DFT results

crystal; symmetry; case; functional; remark; result
CoPdPt6Ge4; No. 6; -; SevenNet-0 (machine-learned potential); doubtful: it relaxed to a cell whose proportions differ from the given one's by over 8%; "shear modulus (Hill average) 19.19 GPa; Young's modulus (Hill average) 54.78 GPa; Poisson's ratio (Hill average) 0.427; longitudinal speed of sound in a polycrystal 3.240 km/s; transverse speed of sound in a polycrystal 1.153 km/s; elastic Debye temperature 156.1 K"
Zn4MnS5; No. 156; at 300 K; r2SCAN; -; "cubic forces at classical thermal displacements percent of harmonic 21; four phonon percent of heat carrying phonons scattering 28"
film of orthorhombic LaInO3(110) on columbite CaNb2O6(100); -; -; r²SCAN+rVV10; -; "work of separation 1.58 J/m²; shortest distance across 2.27 Å; interface dipole 1.24 eV"
Sr2Mg2As3; C2/m; -; r²SCAN+rVV10; -; volume 25.7 Å³ per atom
NaGaTe2; No. 140; -; strained cells' levels (r²SCAN, without spin-orbit coupling); -; electrons' deformation potential 1.5 eV
Ti3TaIr12; P4/mmm; -; r2SCAN; -; "nearest neighbours (Ti–Ir) 2.71 Å; nearest neighbours (Ir–Ir) 2.73 Å; nearest neighbours (Ta–Ir) 2.73 Å"
K2Mn3Te4; No. 72; -; r²SCAN+rVV10; -; "rms displacement along one axis at 0 K (K) 0.073 Å; rms displacement along one axis at 0 K (Mn) 0.052 Å; rms displacement along one axis at 0 K (Te) 0.045 Å"
Ba2Cd3Ag; No. 166; -; N12; -; formation energy -0.20 eV per atom
Ag5Al2; No. 71; -; r2SCAN; -; "field gradient Vzz (Al) -0.09 ×10²¹ V/m²; field gradient's asymmetry (Al) 0.60; quadrupole coupling size (Al) 0.305 MHz; highest NQR line (Al) 0.086 MHz"
La3Pt2Cu2Ge4; No. 71; -; r2SCAN; -; "unscreened plasma energy of free electrons 3.17 eV; least unscreened plasma energy over polarisations 2.80 eV; lowest plasmon 14.02 eV; sunlight absorbed by an opaque piece 49 %; daylight through a 10 nm film 35 %; width of hyperbolic range 0.00 eV"
Cs2CaSnO4; No. 10; -; r2SCAN; -; volume 17.6 Å³ per atom
C6H12N2O8; No. 2; at 6 GPa; HSE06+BSE; -; binding energy of the lowest direct exciton 2.997 eV
Rb2KWCl8; No. 2; -; r²SCAN+U+rVV10; -; "effective density of valence states at 300 K 3.6e+20 per cm³; distance to the next valence band of its spin 0.02 eV; distance to the valence top of the other spin 0.01 eV"
Th2FeB10; No. 55; -; r2SCAN; -; bulk modulus 216 GPa
SrMgZnGa2; No. 119; at 4 GPa; optB88-vdW; -; density of states within about 0.2 eV of the Fermi level 0.406 states/eV per atom
AlB2; No. 191; Au atom occupying an Al lattice site (Au_Al), 6.25% Au; LDA; -; density of states within about 0.4 eV of the Fermi level 0.142 states/eV per atom